DFT results

C in R-3m
functional: GFN1-xTB (tight binding)
volume of the conventional unit cell (hexagonal axes, 12 atoms): 104.4 Å³

KInS$_2$ in R$\bar{3}$m, rhombohedral
functional: r2SCAN+rVV10
volume of the conventional unit cell (hexagonal axes): 283.3 Å³
number of formula units Z: 3
volume per atom: 23.61 Å³

Ca$_7$Bi$_4$Al$_4$O$_7$ in C2/c, monoclinic
functional: r2SCAN
volume of the conventional unit cell (Z = 4): 1969 Å³

FePt$_3$ in P4/mmm, tetragonal
functional: OFR2
remark: not the ground state
volume of the conventional unit cell (4 atoms): 57.42 Å³

Hf$_3$BN$_2$ in P$\bar{3}$m1, trigonal
functional: r2SCAN
volume of the conventional unit cell (6 atoms): 74.52 Å³

CsLa2CAs in P4mm
functional: PBEsol
volume of the conventional unit cell (Z = 1): 184.4 Å³
volume per atom: 36.88 Å³

BaInCoO$_4$ in P2$_1$2$_1$2$_1$, orthorhombic
functional: PBE+U
volume of the conventional unit cell: 491.4 Å³
number of atoms in the cell: 28

Cu$_2$MgTe$_2$ in P$\bar{3}$m1, trigonal
functional: r2SCAN+rVV10
volume of the conventional unit cell: 107.4 Å³
number of formula units Z: 1
volume per atom: 21.49 Å³